First-principles data

Q: What does r2SCAN+rVV10 and PBEsol give for BaGdCuTe3 [Cmcm]?
A: The strongest infrared line is 114 cm-1, the strongest infrared line's intensity is 245 km/mol, the total infrared intensity is 925 km/mol and the highest polar longitudinal frequency is 170 cm-1.

Q: What does r2SCAN+rVV10 with HSE06 band edges give for a Nb atom occupying a Hf lattice site in HfSnS3 [Pnma] (growth conditions giving the lowest defect formation energy)?
A: The formation energy with Fermi level at valence band top (charge +1) is 0.13 eV, the formation energy with Fermi level at valence band top (charge 0) is 0.96 eV, the formation energy with Fermi level at valence band top (charge -1) is 2.12 eV, the formation energy with Fermi level at valence band top (charge -2) is 3.65 eV and the formation energy with Fermi level at valence band top (charge -3) is 5.64 eV.

Q: What does r2SCAN give for Ca3Ta2O8 [I4_1/a] (remark: without LO-TO splitting)?
A: The highest zone-center phonon is 840 cm-1.

Task: estimate the r2SCAN result for Nb8N [P4_2/mnm].
Answer: bulk modulus 195 GPa

Q: What does BLYP give for Fe2BP3O12 [P6_3/m]?
A: The formation energy is -2.00 eV/atom.

Task: estimate the r2SCAN+rVV10 result for SrHI [P4/nmm].
Answer: highest phonon frequency 1001 cm-1, highest longitudinal phonon frequency at gamma 1001 cm-1, mean phonon frequency 341 cm-1, Debye temperature of the mean phonon frequency 655 K, widest phonon gap 594 cm-1 and zero point energy 63.5 meV/atom

Q: What does r2SCAN+rVV10 give for Ba2Pd4Bi3As [P-4m2]?
A: The formation energy is -0.71 eV/atom.

Task: estimate the r2SCAN result for a neutral vacant Pt site in Ni7PtSi8 [P-1] (Pt-rich regime).
Answer: formation energy 2.59 eV

Q: What does r2SCAN give for Zr2SnP [R3m]?
A: The interband ε2 (0.5 eV) is 37, the interband ε2 (0.75 eV) is 32, the interband ε2 (1 eV) is 24, the interband ε2 (1.25 eV) is 19, the interband ε2 (1.5 eV) is 19 and the interband ε2 (2 eV) is 19.

Task: estimate the r2SCAN+rVV10 result for C14H18N4O2S2Si [C2].
Answer: mean Bader charge (N) -1.56 e, mean Bader charge (H) 0.06 e, mean Bader charge (Si) 3.30 e, mean Bader charge (C) 0.29 e, mean Bader charge (O) -1.36 e and mean Bader charge (S) 0.28 e

Q: What does r2SCAN+U give for Zn2NiSeO6 [C2/c]?
A: The Curie Weiss temperature is 16 K.

Task: estimate the r2SCAN+rVV10 result for Sr19In8N7 [Fm-3m].
Answer: bulk modulus 42 GPa

Q: What does r2SCAN+rVV10 give for CH3NH3SnCl3 [Pm]?
A: The energy above hull is 44 meV/atom, the cohesive energy is 3.49 eV/atom, the density is 2.40 g/cm³ and the formation energy with spin-orbit coupling is -0.665 eV/atom.

Task: estimate the r2SCAN result for Tm5Ru2O12 [C2/m] (remark: 4f levels left out).
Answer: energy above hull 0.0 meV/atom, density 8.67 g/cm³ and net moment without 4f moments 0.00 μB per formula unit

Task: estimate the DSH result for WMoAs2Br2 [P3m1] (ε_biax = +2% in the (0001) plane, all other strains zero).
Answer: computed smallest direct gap 1.298 eV

Task: estimate the r2SCAN+rVV10 result for AcI3 [P63/m].
Answer: electrons per atom (filled shells, Ac 6d) 1.8, electrons per atom (filled shells, Ac 5f) 0.5, band centre from the valence band top (filled shells, Ac 5f) -2.73 eV, electrons per atom (filled shells, I 5p) 5.2 and band centre from the valence band top (filled shells, I 5p) -1.53 eV